DFT results

With DFT (r2SCAN), we obtain for Sn₂O₃ (R3̄, #148) an average O 1s screening shift of 1.45 eV.